Calculated properties

Q: What does r2SCAN give for ordered Sc0.5Ga0.5N (R-3m)?
A: The volume of the unit cell (hexagonal axes) is 125.3 Å³, the number of atoms in the cell is 12 and the volume per atom is 10.44 Å³.

Q: What does HSE06 give for NaLiCaSiTe4 (P21/m)?
A: The conventional cell volume (16 atoms) is 492.8 Å³.